According to r2SCAN, AlGaBa (No. 129) has an energy above the hull (EAH) of 0.0 meV atom⁻¹, an atomization energy per atom of 3.28 eV atom⁻¹, a density of states at the Fermi level of 0.16 per eV per atom, a bare electronic specific heat coefficient γ of 1.11 mJ/(mol K²) and a calculated density of 4.64 g/cm^3.
At the PBEsol+DMFT level, Fe6SiGe2 (No. 189) shows a Sommerfeld parameter γ of 226.62 mJ/(mol K²).